First-principles data

We ran DFT-r2SCAN on WFe5 (P4/mmm) and found that its modulus of the W atomic spin moment with SO coupling is 0.32 Bohr magnetons and its spin contribution to the total magnetic moment with SOC is 11.74 μB per formula unit.

When V₃AsN (Cmcm, #63) is calculated with DFT-r2SCAN, the CIELAB lightness is 79, the CIELAB a* (+ red, − green) is -1, the CIELAB b* (+ yellow, − blue) is 3 and the CIELAB chroma is 3.

We ran DFT-r2SCAN on Rh₂CuZn₈ (Immm, #71) and found that its unscreened free-carrier plasma energy ħω_p is 5.32 eV, its smallest eigenvalue of the unscreened plasma frequency tensor is 3.64 eV, its lowest plasmon frequency is 13.42 eV, its negative of the ratio of the real to the imaginary part of the permittivity at 633 nm is 0.65, its absorptance averaged over the solar spectrum in the opaque limit is 31 % and its visible transmittance T_vis at a film thickness of 10 nm is 29 %.

We ran DFT-r2SCAN on PdCu₂Ga (P4/mmm, #123) and found that its ΔH_f is -0.3 eV per atom.

We ran r²SCAN+rVV10 shifted to the HSE06 gap on CsTaSiS5 (P-1) and found that its photon energy hν at the 10 per micron onset of direct absorption is 1.94 eV and its ideal solar cell efficiency η (thickness L = 0.5 μm, direct absorption) is 28.1 %.

When Ti₅AlSb₂ (I4/mcm, #140) is calculated with DFT-r2SCAN, the V/N is 18 Å³/atom.

When SrPd5Ge3 (Cmcm) is calculated with DFT-r2SCAN, the V_zz at the Sr nucleus is 0.96 ×10²¹ V/m², the Sr quadrupolar asymmetry parameter η_Q is 0.65, the magnitude of C_Q(Sr) is 7.10 MHz and the highest zero-field quadrupole resonance frequency of the Sr nuclei is 1.14 MHz.

When Co₂Ga (Cmcm, #63) is calculated with DFT-r2SCAN, the crystal density is 8.64 g/cm^3, the decomposition energy ΔE_d (compound minus competing phases) is 139 meV atom⁻¹, the E_coh is 4.08 eV per atom and the Fermi-level density of states is 0.59 per eV per atom.

We ran DFT-r2SCAN on Y₂Mg₃Ag₉ (C222, #21) and found that its free-carrier plasma frequency is 4.50 eV, its RMS Fermi velocity is 5.69 ×10⁵ m/s, its product of resistivity and mean free path is 15.6 ×10⁻¹⁶ Ω m², its smallest principal plasma frequency is 4.35 eV, its maximum plasma energy ħω_p is 4.58 eV and its figure of merit ρλ along the optimal transport axis is 14.8 ×10⁻¹⁶ Ω m².

We ran DFT-r2SCAN on ZrAu3Zn2 (P-3m1) and found that its reflectivity (450 nm) is 53 %, its reflectivity (550 nm) is 58 %, its reflectivity (633 nm) is 58 % and its reflectivity (650 nm) is 59 %.

We ran PBEsol with the coupling to phonons on Zr4Zn2O (C2/m) and found that its Sommerfeld constant γ is 27.88 mJ/(mol K²).

When HfS2 on In2Se3-oct is calculated with r²SCAN+rVV10, the E_b is 13.42 meV/Å², the interlayer spacing is 3.358 Å and the potential step due to the interface dipole is 0.028 eV.

We ran DFT-r2SCAN on ScTaCoRu (P4mm, #99) and found that its Ru 4d electron count per atom (filled states) is 7.4 and its normalized first moment of the occupied Ru 4d projected density of states about E_F is -2.83 eV.

When VCr₂Fe (F-43m, #216) is calculated with DFT-r2SCAN, the free-carrier plasma frequency is 3.50 eV, the RMS Fermi velocity is 3.69 ×10⁵ m/s, the product of resistivity and mean free path is 15.4 ×10⁻¹⁶ Ω m² and the spin polarization of the current is 67 %.

We ran DFT-r2SCAN on La3S4 (I-43d) and found that its crystal density is 5.39 g/cm^3, its decomposition energy ΔE_d (compound minus competing phases) is 25 meV atom⁻¹, its E_coh is 5.84 eV per atom and its Fermi-level density of states is 0.94 per eV per atom. In the lab, it shows a density of 5.44 g/cm³ (x-ray) and a cohesive energy of 971.2 kcal/mol, or 6.016 eV per atom.

When C₁₂H₁₄I₂N₂Zn (C2/c, #15) is calculated with r²SCAN+rVV10, the mean Bader atomic volume of nitrogen is 12.9 Å3, the mean Bader atomic volume of hydrogen is 6.0 Å3, the mean Bader atomic volume of zinc is 13.3 Å3, the mean Bader atomic volume of carbon is 11.1 Å3 and the mean Bader atomic volume of iodine is 50.6 Å3.